crystal; symmetry; theory; Cv(50 K) [J/(mol K)]; Cv(100 K) [J/(mol K)]; Cv(200 K) [J/(mol K)]; Cv(298 K) [J/(mol K)]; Cv(600 K) [J/(mol K)]; Cv(1000 K) [J/(mol K)]
Ca2PtGaO6; P21/c; DFT (r2SCAN); 23; 78; 157; 196; 234; 243
Mg3CdS4; P-43m; DFT (r2SCAN); 41.6; 93.6; 155.2; 176.8; 193.6; 197.6